First-principles data

Formula & Space group & Functional & Result \\
\hline
KTa(PO4)2 & #15 & r2SCAN & density 3.74 g/cm³; energy above competing phases -7 meV/atom; cohesive energy 5.86 eV/atom \\
potassium copper beryllium chloride (KCuBeCl4) & #82 & r2SCAN & density 2.49 g/cm³; energy above competing phases 23 meV/atom \\